First-principles data

r2SCAN+rVV10 predicts that I4/mmm Pt2Si(112) on Fd-3m ZnAl2S4(110) (remark: this method failed a lab check: work of separation) has a separation work of 1.04 J m-2.